Calculated properties

Crystal & Space group & Functional & Remark & Result \\
\hline
LaAgGa$_2$Al & Imm2 & BEEF-vdW & - & unit cell volume (Z = 2) 213.6 Å³; volume per atom 21.36 Å³ \\
Pd$_3$Al & R$\bar{3}$m & r2SCAN & - & unit cell volume (hexagonal axes) 174.2 Å³; number of formula units Z 3 \\
Zr$_6$CN$_4$O & C2 & HISS & - & unit cell volume (24 atoms) 288.8 Å³; volume per atom 12.03 Å³ \\
CsCu$_3$Te$_3$ & Cmcm & r2SCAN & - & unit cell volume 844.5 Å³; number of atoms in the cell 28 \\
LiBaTe$_2$ & P4/nmm & r²SCAN+rVV10 & - & unit cell volume (8 atoms) 251.3 Å³; volume per atom 31.41 Å³ \\
LaVO$_4$ & P2$_1$/c & r2SCAN & - & unit cell volume 333.8 Å³; number of formula units Z 4 \\
BaAg2TlSe4 & I-42m & r2SCAN & - & unit cell volume 445.0 Å³; number of atoms in the cell 16 \\
antifluorite K$_2$ReCl$_6$ & - & PBEsol & - & unit cell volume (36 atoms) 926.4 Å³; volume per atom 25.73 Å³ \\
CdSbO$_2$F & P2$_1$/m & rev-vdW-DF2 & - & unit cell volume 157.0 Å³; number of formula units Z 2 \\
CaMgSeS & Amm2 & LDA & - & unit cell volume 360.4 Å³; number of formula units Z 4 \\
Au$_2$CdSiS$_4$ & Pmn2$_1$ & vdW-DF2 & - & unit cell volume 404.5 Å³; number of formula units Z 2 \\
Na$_2$AgAuS$_2$ & C2/c & r2SCAN & - & unit cell volume (Z = 4) 549.1 Å³; volume per atom 22.88 Å³ \\
AlF3 & R-3m & WC & - & unit cell volume (hexagonal axes) 142.9 Å³; number of atoms in the cell 12; volume per atom 11.91 Å³ \\
Hf$_3$N$_2$ & C2/m & r2SCAN & - & unit cell volume 277.6 Å³; number of atoms in the cell 20; volume per atom 13.88 Å³ \\
HfZrTi$_2$O$_8$ & I$\bar{4}$ & MACE-MPA-0+D3(BJ) (machine-learned potential) & - & unit cell volume 260.0 Å³; number of atoms in the cell 24; volume per atom 10.83 Å³ \\
Ag$_2$PtCuAl$_2$ & C2 & HSE06 & doubtful: the cells may differ in a second way, such as a distortion that only some of them made, so their differences needn't come from the stated change & unit cell volume (Z = 2) 187.7 Å³ \\